First-principles data

Task: estimate the r2SCAN result for CaDyTe2 in P4/mmm (remark: 4f levels left out).
Answer: calculated electronic band gap 0.00 eV

Task: estimate the r2SCAN result for a (001)-oriented AgRu(SO$_4$)$_2$ surface in C2/m (outermost layer a half-occupied layer of Ag, subsurface O).
Answer: calculated E$_{gap}$ at the surface 0.74 eV

Q: What does r2SCAN give for MgGa$_4$O$_7$ in C2/c?
A: The frequency of the strongest Raman-active phonon is 587 cm-1, the Raman peak area percent (strongest line) is 22, the Raman efficiency of the strongest peak is 39 ×10⁻⁹ per cm per sr, the Raman scattering efficiency dS/dΩ summed over all modes is 170 ×10⁻⁹ per cm per sr and the average electronic contribution to the dielectric constant is 3.22.

Q: What does r2SCAN+rVV10 give for TiS2 in R-3m?
A: The E$_{vac}$ − E$_{CBM}$ (monolayer) is 5.79 eV, the overall nucleus-to-nucleus thickness of the 2D sheet is 2.81 Å, the lattice strain on going from bulk to free-standing monolayer is 0.0 %, the d$_{interlayer}$ (bulk) is 5.94 Å and the shortest interatomic distance between layers is 3.70 Å.

Q: What does r2SCAN give for AgMgRuF$_6$ in P$\bar{3}$1c?
A: The Curie-Weiss temperature θ$_{CW}$ is -0.75 K.

Q: What does r2SCAN give for amorphous Fe71B22C7 (remark: a learned potential made the glass)?
A: The harmonic lattice specific heat C$_V$ at 100 K is 0.234 J g⁻¹ K⁻¹, the harmonic lattice specific heat C$_V$ at 150 K is 0.341 J g⁻¹ K⁻¹, the harmonic lattice specific heat C$_V$ at 200 K is 0.410 J g⁻¹ K⁻¹, the harmonic lattice specific heat C$_V$ at 250 K is 0.455 J g⁻¹ K⁻¹, the harmonic lattice specific heat C$_V$ at 300 K is 0.485 J g⁻¹ K⁻¹ and the harmonic lattice specific heat C$_V$ at 400 K is 0.522 J g⁻¹ K⁻¹.

Q: What does HSE06 + spin-orbit coupling give for holes in Ca2SiS4 in Pnma?
A: The maximum power factor per unit relaxation time (PF/τ) at 300 K is 7.7 ×10¹⁰ W/(m K² s), the maximum power factor per unit relaxation time (PF/τ) at 600 K is 13 ×10¹⁰ W/(m K² s) and the maximum power factor per unit relaxation time (PF/τ) at 900 K is 17 ×10¹⁰ W/(m K² s).

Q: What does r2SCAN give for Y$_6$Au$_2$Al in Immm?
A: The D(E$_F$) with spin-orbit interaction is 0.92 per eV per atom.

Task: estimate the PBEsol result for Cs2AgBiCl6 double perovskite in Fm-3m (-1.5% biaxial strain in the (001) plane).
Answer: direction-averaged hole mass m$_h$ (harmonic mean) 0.362 m_0, energy relative to the unstrained structure 2.678 meV atom⁻¹ and average in-plane stress (σ$_{xx}$ + σ$_{yy}$)/2 (tensile > 0) -0.917 GPa

Task: estimate the r2SCAN with HSE06 band edges result for a Mo substitutional on vanadium in zircon-type scandium vanadate in I4$_1$/amd (remark: further charges may be stable).
Answer: number of unpaired electrons in the +1 charge state 0.00 and number of unpaired electrons in the 0 charge state 1

Q: What does r2SCAN give for Na$_6$Mo$_{10}$O$_{33}$ in P$\bar{1}$?
A: The hole effective mass at 16° from the b axis is 6.5 m_0, the hole effective mass at 8 degrees from the crystallographic a direction is 8.6 m_0 and the hole effective mass at 7° from the normal to the ab plane is 32 m_0.

Task: estimate the r2SCAN result for RuSeS in Pmn21.
Answer: single-crystal elastic constant C44 120 GPa, single-crystal elastic constant C55 72.9 GPa and single-crystal elastic constant C66 124 GPa

Q: What does r2SCAN give for Ca$_2$ZnIn$_2$ in C2/m?
A: The zz component of the Zn electric-field-gradient tensor in its principal axis system is 4.36 ×10²¹ V/m², the Zn quadrupolar asymmetry parameter η$_Q$ is 0.14, the unsigned quadrupole coupling constant (QCC) of Zn is 12.8 MHz and the highest Zn NQR frequency is 3.84 MHz.

Task: estimate the r2SCAN result for Zr$_6$FeAl$_2$ in P$\bar{6}$2m.
Answer: net magnetic moment μ 0.00 μ_B/atom

Q: What does HSE06 give for Al3O3(PO4) in R3m?
A: The maximum directional lattice thermal conductivity κ$_{lat}$ at T = 300 K (BTE with HSE06 force constants) is 14.08 W/mK.

Q: What does r2SCAN give for Ca2Ag3Zn2 in C2/m?
A: The ε$_2$ at 0.5 eV excluding the intraband (Drude) term is 88, the ε$_2$ at 0.75 eV excluding the intraband (Drude) term is 54, the ε$_2$ at 1 eV excluding the intraband (Drude) term is 38, the ε$_2$ at 1.25 eV excluding the intraband (Drude) term is 28, the ε$_2$ at 1.5 eV excluding the intraband (Drude) term is 16 and the ε$_2$ at 2 eV excluding the intraband (Drude) term is 9.4.

Task: estimate the r2SCAN result for Sc$_4$RhZn$_3$ in Pmmm.
Answer: zz component of the Rh electric-field-gradient tensor in its principal axis system -3.07 ×10²¹ V/m² and Rh quadrupolar asymmetry parameter η$_Q$ 0.07

Q: What does r2SCAN with HSE06 band edges give for an Y substitutional on Ba in scheelite-type barium molybdate in I4$_1$/a (remark: further charges may be stable)?
A: The full width at half maximum of the emission band at 300 K for hole capture at charge 0 is 0.70 eV.

Task: estimate the r2SCAN+rVV10 result for ordered EuI$_{0.5}$Br$_{1.5}$ in P6$_3$mc.
Answer: Eu 5d orbital occupancy per atom 1.2, Eu 4f orbital occupancy per atom 7.0, mean energy of the filled europium 4f states measured from the valence band edge -0.13 eV, I 5p orbital occupancy per atom 5.3, mean energy of the filled iodine 5p states measured from the valence band edge -3.71 eV and Br 4p orbital occupancy per atom 5.4

Task: estimate the HSE06 result for Ag$_2$Al$_2$Te$_3$Se in C2.
Answer: ion-clamped dielectric constant 6.89, optical refractive index 2.62, birefringence Δn 0.038, reflectance R (hν < E$_g$) 0.201 and electronic contribution to the polarizability 36.3 Å³ per formula unit

Q: What does r2SCAN give for Hf$_3$IrPd$_2$Al$_3$ in P$\bar{6}$2m?
A: The maximum ρλ over the transport axes is 41.7 ×10⁻¹⁶ Ω m².

Task: estimate the r2SCAN+rVV10 with HSE06 band edges result for orthorhombic Si$_2$N$_2$O(110) on a tetragonal SnO$_2$(100) substrate.
Answer: valence band offset ΔE$_v$ (positive if lower in SnO$_2$) 0.96 eV and conduction band offset ΔE$_c$ (positive if lower in SnO$_2$) 4.75 eV

Q: What does r2SCAN+rVV10 give for ordered Mg$_{0.8}$Zn$_{0.2}$Se in R3m?
A: The dω_max/dP is 7.2 cm-1/GPa, the mode Grüneisen parameter γ of the highest optical phonon is 1.13, the minimum mode Grüneisen parameter for frequencies at or above 50 cm-1 is -2.0 and the bulk modulus (K) is 53 GPa.

Q: What does r2SCAN give for AcWO4Br in C2/m?
A: The hole effective mass along the c axis is 0.48 m_0.

Q: What does optB88-vdW give for BiGa$_2$AlN$_4$ in Aem2 (remark: doubtful: it includes the strain energy of another functional's geometry)?
A: The ΔE vs. I$\bar{4}$ order is 2.507 meV atom⁻¹.

Q: What does HSE06 give for CaP2 in I4122?
A: The calculated minimum direct energy gap is 0.98 eV.

Q: What does r2SCAN+U give for NiRhTeO$_6$ in P4$_2$nm?
A: The E$_f$ is -1.15 eV/atom.

Task: estimate the r2SCAN result for Sc$_6$In$_5$Ga in Cmmm.
Answer: Bader partial charge averaged over Sc sites 1.27 e, Bader partial charge averaged over In sites -1.26 e and Bader partial charge averaged over Ga sites -1.33 e

Task: estimate the r2SCAN+rVV10 shifted to the HSE06 gap result for Na2BaPuCl8 in P2/m.
Answer: calculated E$_{onset}$ − E$_g$ 0.58 eV, direct optical absorption onset E$_{onset}$ at 10 μm⁻¹ 2.68 eV, direct optical absorption coefficient α at λ = 589 nm 1.0 per μm and ideal solar cell efficiency for a 0.5 μm thick absorber with direct absorption only 16.5 %

Task: estimate the r2SCAN+rVV10 with HSE06 band edges result for Fm-3m CdF2(110) on Fd-3m La2Hf2O7(110).
Answer: valence band offset ΔE$_v$ (positive if lower in La$_2$Hf$_2$O$_7$) -1.64 eV and conduction band offset ΔE$_c$ (positive if lower in La$_2$Hf$_2$O$_7$) -2.32 eV

Task: estimate the HSE06 result for ordered Mg$_{0.2}$Zn$_{0.8}$O in I4/mmm.
Answer: average volume per atom 9.7 Å³/atom

Q: What does r2SCAN+rVV10 with HSE06 band edges give for ordered Hg$_{0.5}$Cd$_{0.5}$Te in Pmn2$_1$?
A: The p-type limit of E$_F$ − E$_V$ is -0.43 eV and the n-type pinning energy below the conduction band minimum is -0.34 eV.